Calculated properties

Crystal, Symmetry, Method, Result
monoclinic AgF6IrRb, C2, DFT-r2SCAN, average atomic basin volume of rubidium from Bader analysis 27.7 Å^3; average atomic basin volume of silver from Bader analysis 21.8 Å^3; average atomic basin volume of iridium from Bader analysis 12.4 Å^3; average atomic basin volume of fluorine from Bader analysis 16.3 Å^3
triclinic CuO14S2Te2Tm2, P-1, r²SCAN+U, average atomic basin volume of thulium from Bader analysis 12.1 Å^3; average atomic basin volume of copper from Bader analysis 8.8 Å^3; average atomic basin volume of tellurium from Bader analysis 17.7 Å^3; average atomic basin volume of sulfur from Bader analysis 3.5 Å^3; average atomic basin volume of oxygen from Bader analysis 14.1 Å^3